DFT (r2SCAN) predicts that tetragonal Sr$_2$AgZn (P4/mmm) has a wavelength of the reflectance dip of 520 nm and a reflectance R(λ$_{dip}$) of 41 %.